Simulation summary

hybrid DFT (HSE06) gives Na2Li2SnO4 [C2/m] (+3% uniaxial strain along [100]) a computed smallest direct gap of 3.777 eV.
hybrid DFT (HSE06) gives lutetium(III) selenide [C2/m] a computed smallest direct gap of 2.617 eV.
DD-RSH-CAM predicts that SrHfPb2O6 [F-43m] has a computed smallest direct gap of 5.096 eV and a median energy of the optical transitions of 9.434 eV.
r²SCANh gives KAuCdS2 [P2/c] (+1% uniaxial strain along [100], other dimensions held) a computed smallest direct gap of 3.367 eV.